HSE06+D3 gives a sheet of ZrSnS₃Se (Pmn2₁) (N = 5 layers) a cleaving energy of 0.24 J/m².
r2SCAN meta-GGA gives BaRh2Ga2 (I4/mmm) a r2SCAN square-wire resistivity ρ (w = 8 nm, T = 300 K) of 59.8 μΩ·cm.
DFT (PBEsol) gives Cs₂Zr₉Ru₁₂Al₅Bi₂ (P4̄m2) a formation energy per atom of -0.58 eV per atom.
r2SCAN meta-GGA predicts that SrW₂Si₂C (P4/mmm) has an optical reflectivity R at 450 nm of 47 %, an optical reflectivity R at 550 nm of 52 %, an optical reflectivity R at 633 nm of 51 % and an optical reflectivity R at 650 nm of 52 %.
r2SCAN meta-GGA predicts that SrNiSi (P21/c) has a plasma frequency of 2.40 eV, a vF,rms of 3.61 ×10⁵ m/s, a ρλ of 32.6 ×10⁻¹⁶ Ω m², a minimum unscreened plasma frequency of 1.75 eV, an ωp,max of 2.97 eV and a ρ × λ (best axis) of 22.7 ×10⁻¹⁶ Ω m².
r2SCAN meta-GGA gives La₂₇CrIr₁₇ (P1) an incompressibility of 62 GPa.
r2SCAN+rVV10 predicts that MgHg2CdSe4 (I-42m) has a volume of 28.1 Å³/atom.
r2SCAN+U predicts that Ni₂HfSnO₆ (R3) (remark: without LO-TO splitting) has a maximum zone-center phonon frequency (no LO-TO splitting) of 725 cm^-1.
r2SCAN meta-GGA predicts that Ca2NiPd2 (Immm) has a plasma frequency of 3.30 eV, a vF,rms of 4.87 ×10⁵ m/s, a ρλ of 23.4 ×10⁻¹⁶ Ω m², a minimum unscreened plasma frequency of 2.84 eV, an ωp,max of 3.57 eV and a ρ × λ (best axis) of 19.5 ×10⁻¹⁶ Ω m².
MN15-L predicts that Cu3AsSSe3 (Cm) has a density of electronic states g(E) within roughly 0.2 eV on either side of the Fermi level of 0.162 states/eV per atom.
r2SCAN meta-GGA predicts that Gd₃Hg₅(111) (Cmcm) has a r2SCAN E_ads(NH₃, molecular) of -1.09 eV.
r2SCAN + spin-orbit coupling gives AgAlCr₄Te₈ (F4̄3m) a spin magnetization μ₀M of 0.37 T.
DFT (PBEsol) gives Hf₂AlC (R3̄m) a softest optical mode frequency at q = 0 (negative if unstable) of 135.2 cm^-1.
DD-RSH-CAM gives a vacant oxygen site in Ca₂MgO₃ (P3̄m1) (2d position, fractional coordinates 1/3, 2/3, 0.85) (remark: further charges may be stable) a (2+/+) defect level above the top of the valence band of 3.55 eV, a (2+/+) defect level below the bottom of the conduction band of 3.99 eV, a (+/0) defect level above the top of the valence band of 4.97 eV and a (+/0) defect level below the bottom of the conduction band of 2.57 eV.
r2SCAN+U shifted to the HSE06 gap predicts that Na₃Ca₂MoO₆ (C2/m) has a calculated energy difference ΔE (absorption onset minus band gap) of 0.03 eV, a direct-transition absorption onset at α = 10 × 10⁴ cm⁻¹ of 4.06 eV, an optical absorption coefficient for vertical transitions at a wavelength of 589 nm of 1.4 per μm and a photovoltaic efficiency limit of a 0.5 μm film from direct optical transitions of 6.4 %.
r2SCAN+U predicts that TlCr(SO₄)₂ (C2/m) (remark: the magnetic order is undecided) has a magnetic polarization J of 0.21 T.